First-principles data

Formula	Space group	System	Functional	Density of states within about 0.2 eV of the Fermi level [states/eV per atom]
W2Mn3Co	R-3m, #166	lattice parameters set to Nb2Mn3Co values	OFR2	1.097